DFT results

r2SCAN+rVV10 gives Sr3In2Ge3O12 [Ia-3d] a volume of the conventional unit cell (Z = 8) of 2125 Å³.
r2SCAN+rVV10 predicts that C$_{14}$H$_{14}$N$_{4}$O$_{3}$ [P$\bar{1}$] has a volume of the conventional unit cell (70 atoms) of 637.0 Å³.
LDA predicts that ThCr2Si2-type BaRu2As2 [I4/mmm] has a volume of the conventional unit cell of 203.3 Å³ and a number of atoms in the cell of 10.
r2SCAN gives β-Mg$_{2}$Si a volume of the conventional unit cell (Z = 4) of 254.6 Å³.
r2SCAN gives Ga$_{3}$BaLi$_{2}$ [Cmcm] a volume of the conventional unit cell (24 atoms) of 505.7 Å³.
PBE gives gamma-MoC [P$\bar{6}$m2] a volume of the conventional unit cell (Z = 1) of 20.80 Å³.
PET-OMAD-S (machine-learned potential) gives Sc2Y2GaN5 [R-3m] a volume of the conventional unit cell (hexagonal axes, 30 atoms) of 360.6 Å³.
r2SCAN predicts that GeAs$_{2}$S$_{2}$Te$_{2}$ [Imm2] has a volume of the conventional unit cell of 354.1 Å³ and a number of formula units Z of 2.